[r²SCAN with HSE06 band edges] tantalum oxide Ta₂O₅ (Cm), vacancy on the O sublattice (VO), Wyckoff site 2a, (x, y, z) = (0.32, 0, 0.16), atomic chemical potentials minimizing the defect formation energy (remark: further charges may be stable): formation energy with Fermi level in mid gap = -0.51 eV
[DFT (r2SCAN)] calcium tin ruthenium oxide Ca₂SnRuO₆ (P2₁/c): largest spin moment within a sphere = 1.14 μB, mean spin splitting in the top 1 eV of filled states = 0.016 eV, mean spin splitting in the bottom 1 eV of empty states = 0.016 eV, best other order less best altermagnet = 0.6 meV per magnetic atom
[r²SCAN+rVV10 and r²SCAN] boehmite (AlO(OH)) (Cmc2₁): elastic constant (C44) = 115 GPa, elastic constant (C55) = 140 GPa, elastic constant (C66) = 19.8 GPa
[r²SCAN+rVV10] K₆OTe₂ (P-3m1): electron mass (in the ab plane) = 0.35 m_e, electron mass (along c) = 0.33 m_e
[DFT (r2SCAN)] magnesium zinc tungsten nitride Mg₂ZnWN₄ (I-42m), for T = 300 K: lattice thermal conductivity (a) = 42 W/(m K), lattice thermal conductivity (b) = 42 W/(m K), lattice thermal conductivity (c) = 33 W/(m K)
[DFT (r2SCAN)] Ti₅Al₂C₃ MAX phase, +2% axial strain in the [11-20] direction: calculated band gap = 0.00 eV
[r²SCAN+rVV10] Cr2Se3S (P3m1): field gradient Vzz (S) = -5.34 ×10²¹ V/m², field gradient's asymmetry (S) = 0.05, quadrupole coupling size (S) = 8.97 MHz, highest NQR line (S) = 4.49 MHz
[DFT (r2SCAN)] Zn₂GeS₄ (I-42m): lattice thermal conductivity along a at 300 K by the Boltzmann equation in r2SCAN = 10.41 W/(m K), lattice thermal conductivity along b at 300 K by the Boltzmann equation in r2SCAN = 10.41 W/(m K), lattice thermal conductivity along c at 300 K by the Boltzmann equation in r2SCAN = 16.80 W/(m K), free path beyond which half of the heat is carried at 300 K by the Boltzmann equation in r2SCAN = 156.2 nm, mean lattice thermal conductivity with one isotope of each element at 300 K by the Boltzmann equation in r2SCAN = 13.12 W/(m K), share of the heat-carrying phonons' scattering that is by four-phonon collisions at 300 K by the Boltzmann equation in r2SCAN = 9.7 %
[r²SCAN+rVV10] C₁₈H₂₀O₈P₂Pb (C2): field gradient Vzz (Pb) = -12.3 ×10²¹ V/m², field gradient's asymmetry (Pb) = 0.35, field gradient Vzz (P) = -1.65 ×10²¹ V/m², field gradient's asymmetry (P) = 0.93
[r²SCAN with spin–orbit coupling] CsMgF3 (Pm-3m), electrons: Seebeck coefficient at 300 K (doping 1e+18 per cm³) = -390 μV/K, Seebeck coefficient at 300 K (doping 1e+19 per cm³) = -201 μV/K, Seebeck coefficient at 300 K (doping 1e+20 per cm³) = -62 μV/K
[DFT (r2SCAN)] CuMgRhO4 (Imma), at 300 K: lattice thermal conductivity = 21 W/(m K), isotopically pure lattice thermal conductivity = 21 W/(m K), lattice thermal conductivity in 100 nm grains = 9.5 W/(m K), lattice thermal diffusivity = 7.2 mm²/s, isochoric heat capacity = 2.93 MJ/(m³ K), heat capacity weighted anharmonic linewidth percent of frequency = 1.2
[rVV10] GeCl₄ (C2/c), under 3 GPa pressure: lowest optical phonon at the zone centre (negative if imaginary) = 58.75 cm⁻¹